Cu2Ga2Se3S (C2); strained cells' levels (r2SCAN, without spin-orbit coupling); electrons' deformation potential 6.7 eV